Simulation summary

When V12W3Mo [P4/mmm] is calculated with r²SCAN, the spin contribution to the total magnetic moment with SOC is 4.20 μB per formula unit.

We ran r²SCAN+rVV10 on rhombohedral ScLa3Ba3Se8 [R-3m] and found that its shortest Sc–Se bond length is 2.81 Å, its shortest La–Se bond length is 3.03 Å and its shortest Ba–Se bond length is 3.21 Å.

We ran r²SCAN on orthorhombic CoMnB2 [Pmc2_1] and found that its calculated E_gap is 0.00 eV.

When PtTeS/platinum diselenide bilayer is calculated with HSE06 with r²SCAN's spin-orbit shift, the calculated bandgap of PtSe2 is 1.74 eV and the calculated bandgap of PtTeS is 1.23 eV.

We ran PBEsol on tetragonal Li2RbF3 [I4/mmm] (remark: doubtful) and found that its hole effective mass (harmonic mean over directions) is 2.205 m₀.

When orthorhombic SnY4AsS2 [Imma] is calculated with r²SCAN, the volume-normalized absorption cross section of a small nanosphere in water (400–700 nm) is 16 μm²/μm³ and the volume-normalized absorption cross section of a small nanosphere in water (700–1350 nm) is 10 μm²/μm³.

We ran WC on orthorhombic Al3Ni3RuTi [Amm2] and found that its average DOS within approximately ±0.2 eV of the Fermi level is 0.624 states/eV per atom.

When D03 WTa3 [Fm-3m] is calculated with PBEsol + spin-orbit coupling, the maximum phonon energy is 23 meV.

We ran r²SCAN on β-AuTi3 [Pm-3n] and found that its pressure coefficient dω/dp of the highest optical phonon is 1.9 cm-1/GPa, its Grüneisen parameter of the highest-frequency mode is 0.92, its lowest Grüneisen parameter among modes from 50 cm-1 upward is 0.92 and its incompressibility is 146 GPa.

When vanadium aluminum carbide (0001) on top of copper antimony disulfide (001) is calculated with r²SCAN+rVV10, the minimum atom–atom distance between film and substrate is 2.25 Å and the dipole-induced potential shift at the interface is 0.02 eV.

When triclinic EuLiP3O9 [P-1] is calculated with r²SCAN, the saturation magnetization is 0.47 T.

We ran r²SCAN on La4Al2O9 [P21/c] and found that its m_e* is 0.66 m₀.

We ran r²SCAN on tetragonal Ni4Nb [I4/m] (on the lattice of NbPt4) and found that its average DOS within approximately ±0.2 eV of the Fermi level is 1.631 states/eV per atom.

We ran r²SCANh on chalcopyrite CaGeN2 and found that its formation energy per atom is -0.80 eV per atom.

When the neutral V_Sb defect in cubic In4Sb3As [P-43m] (Sb-rich) is calculated with r²SCAN+rVV10, the defect formation enthalpy ΔH_f is 2.45 eV.

When iridium(100) on top of nickel monosilicide (001) is calculated with r²SCAN+rVV10, the ideal work of separation (W_sep) is 5.13 J/m2, the minimum atom–atom distance between film and substrate is 2.30 Å and the work function difference (Ir minus NiSi) is 1.11 eV.

When orthorhombic IrBa2O5 [Pnma] is calculated with r²SCAN, the average on-site plus induced spin moment μ_s per Ir is 2.76 μB.

We ran r²SCAN+U on orthorhombic Cs3VCl6·4H2O [Immm] and found that its average on-site plus induced spin moment μ_s per V is 2 μB.

When orthorhombic Dy2TeS2 [Immm] (temperature: 300) is calculated with Boltzmann equation in PBEsol, the PBEsol-BTE ⟨κ_lat⟩ at 300 K is 2.28 W/(m·K), the lattice thermal conductivity along the least conductive direction at 300 K (BTE, PBEsol) is 1.33 W/(m·K), the ratio of highest to lowest directional lattice thermal conductivity at 300 K from the Boltzmann transport equation with PBEsol is 2.34, the mean frequency-normalised phonon broadening at 300 K from Boltzmann transport with the PBEsol functional is 7.90 % and the fraction of lattice thermal conductivity due to wave-like tunneling at 300 K from the Boltzmann transport equation with PBEsol is 4.23 %.

We ran PBEsol on rhombohedral BiNaSe2 [R-3m] and found that its lowest zone-centre optic mode frequency (negative when imaginary) is 77.82 1/cm.

When the B_Al defect in rhombohedral Ba3AlB3O9 [R-3] is calculated with HSE06, the acceptor ionization energy (0/-1) is 5.31 eV, the E_c − ε(0/-1) is 1.04 eV, the ε(-1/-2) − E_v is 5.42 eV, the E_c − ε(-1/-2) is 0.92 eV, the ε(-2/-3) − E_v is 6.01 eV and the E_c − ε(-2/-3) is 0.33 eV.

We ran the study of a defect in HSE06 (with r²SCAN+rVV10's lattice and size correction) on the Co_i defect in molybdenite (MoS2) [P6_3/mmc] and found that its donor ionisation energy E_C − E_D calculated with HSE06 is 0.26 eV, its HSE06 acceptor ionisation energy of the defect, measured from the top of the valence band is 1.32 eV and its distance of the deepest charge transition level from the closer band edge, calculated with HSE06 is 0.26 eV.

We ran HSE06 on RbLiTeBr4Cl2 [C2] (on the lattice of CsLiTeBr4Cl2) and found that its calculated minimum direct band gap is 3.509 eV.

We ran r²SCAN on monoclinic Nb2Ba2O7 [C2/m] (at 300 K) and found that its cubic-to-harmonic force ratio in percent at classical thermal displacements is 16, its four-phonon percentage of the total scattering rate of heat-carrying phonons is 26 and its percent of lattice heat conduction due to interband phonon tunneling is 15.

When half-Heusler CoVGe is calculated with PBEsol+DMFT, the largest long-lived d-shell local moment in the paramagnetic state is 0.007 μB and the largest instantaneous d-shell magnetic moment is 1.846 μB.

We ran PET-OMat-S (machine-learned potential) on orthorhombic Mn5Si [Cmmm] (at 4 GPa) and found that its lowest zone-centre optic mode frequency (negative when imaginary) is 156.9 1/cm.

We ran r²SCAN+D3(BJ) on trigonal Pt2TaSSe5 [P3m1] (at 3 GPa) and found that its volumetric change is -6.978 %.

When YScMg2Pd4 [R-3m] is calculated with r²SCAN, the G is 29.6 GPa, the modulus of elasticity is 80.7 GPa, the Poisson's ratio is 0.37, the mass per unit volume is 7.04 g cm⁻³, the bulk modulus under hydrostatic loading is 99.1 GPa and the elastic anisotropy index Aᵁ is 0.39.

When La2B3Br [P-6m2] is calculated with r²SCAN, the plasma frequency is 1.71 eV, the rms band velocity at the Fermi level is 2.07 ×10⁵ m/s, the bulk resistivity × electron mean free path is 40.9 ×10⁻¹⁶ Ω m², the smallest principal plasma frequency is 1.46 eV, the ω_p,max is 1.82 eV and the resistivity × MFP along the best axis is 40.2 ×10⁻¹⁶ Ω m².

When monoclinic RuTi8La7Sb8O48 [C2] is calculated with PBEsol, the mass per unit volume is 5.72 g cm⁻³ and the decomposition energy (negative if stable) is 57 meV per atom.

When the Si_N defect in pyrite-type GeN2 is calculated with DD-RSH-CAM, the ε(+3/+2) − E_v is 0.00 eV, the E_c − ε(+3/+2) is 4.09 eV, the ε(+2/+1) − E_v is 0.23 eV, the E_c − ε(+2/+1) is 3.87 eV, the ε(+1/0) − E_v is 0.82 eV and the donor ionization energy (+1/0) is 3.28 eV.

When amorphous zirconia covered by largely disordered Zn3Ta, with 4.5 interfacial O atoms per nm² is calculated with r²SCAN with HSE06 band edges (remark: a learned potential made the glass; doubtful), the E_F − E_v at the interface is 3.844 eV.